DFT results

Pt2NiFe3 (C2/m, No. 12) | DFT (r2SCAN) | magnetic moment: 1.7 μ_B/atom
Fe5CaP3 (Cmcm, No. 63) | DFT (r2SCAN) | magnetic moment: 0.0 μ_B/atom
SbAsTeSeS (P21/c, No. 14) | HSE06+D3 | magnetic moment: 0.0 μ_B/atom
AlPtRhMn(110) slab (F-43m, No. 216), 4.3-Å-thick slab | HLE17 | magnetic moment: 1.2 μ_B/atom
Ti2La5O12 (C2/m, No. 12) | DFT (r2SCAN) | magnetic moment: 0.1 μ_B/atom
TiPbTlBr6 (P1, No. 1) | r²SCAN+U+rVV10 | magnetic moment: 0.1 μ_B/atom
Rh4Sc5Ge10 (P4/mbm, No. 127) | DFT (r2SCAN) | magnetic moment: 0.0 μ_B/atom
AuPd3Fe(001) slab (C2/c, No. 15), 4.5-Å-thick slab | hybrid DFT (HSE06) | magnetic moment: 0.8 μ_B/atom
Ba3CdRe2O9 (P-3m1) | DFT (r2SCAN) | magnetic moment: 0.0 μ_B/atom
PN2H (P212121) | DFT (r2SCAN) | magnetic moment: 0.0 μ_B/atom
Mo2MnMgN4 (P2/c, No. 13) | DFT (r2SCAN) | magnetic moment: 0.0 μ_B/atom
NiCo3 (P63/mmc, No. 194) | optB88-vdW | magnetic moment: 1.3 μ_B/atom
Mn4AgSe8 (F-43m, No. 216) | DFT (r2SCAN) | magnetic moment: 1.0 μ_B/atom
Mn2OBr2 (I4/mmm) | r²SCAN+U+rVV10 | magnetic moment: 0.0 μ_B/atom
Hg2Na (P6/mmm, No. 191) | DFT (r2SCAN) | magnetic moment: 0.0 μ_B/atom
tetragonal triiron boride (I-4, No. 82) | DFT (r2SCAN) | magnetic moment: 1.8 μ_B/atom
Na2CdIrCl8 (P2/m) | r²SCAN+rVV10 | magnetic moment: 0.0 μ_B/atom
PbCoNb (F-43m, No. 216) | DFT (r2SCAN) | magnetic moment: 0.0 μ_B/atom
Au4MnHf (C2/m, No. 12), strained +4.5% in shear between [010] and [100] | HISS | magnetic moment: 0.8 μ_B/atom
AuPdMn2 (Pmmm, No. 47) | DFT (r2SCAN) | magnetic moment: 0.0 μ_B/atom
TaMg2LaO6 (Pc, No. 7) | DFT (r2SCAN) | magnetic moment: 0.0 μ_B/atom
Co2EuP2 (I4/mmm, No. 139) | DFT (PBEsol) | magnetic moment: 1.6 μ_B/atom
InAuAg3 (Pnma, No. 62) | DFT (r2SCAN) | magnetic moment: 0.0 μ_B/atom
AuAg2MnS4 (I-42m, No. 121), under biaxial strain of +0.5% in the (001) plane | hybrid DFT (HSE06) | magnetic moment: 0.3 μ_B/atom